Task: estimate the DFT (r2SCAN) result for La5PdGa4 [P4/mmm, no. 123].
Answer: nearest neighbours (La–Pd) 3.20 Å and nearest neighbours (La–Ga) 3.25 Å